Simulation summary

Ba–O in 20 nm of Ga17In19N36
functional: HSE06 multiphonon and radiative capture in SRH statistics
log10 of the SRH recombination lifetime: -9.16 s